DFT results

compound, space group, method, remark, result
CsTiSnCl6, C2, r²SCAN+U+rVV10, -, mean Ti spin moment together with the spin it induces in its surroundings 1 μ_B
TaF5, Cc, r²SCAN+rVV10, -, hole effective mass perpendicular to the bc plane 18 m_0; hole effective mass along the b axis 19 m_0; hole mass parallel to the c-axis 31 m_0
AlCr2TiC2, P6_3/mmc, r²SCAN, doubtful: it includes the strain energy of another functional's geometry, formation energy from the elements -0.42 eV atom⁻¹
Fe2La3, C2/m, r²SCAN, -, magnetization M 0.00 μB/atom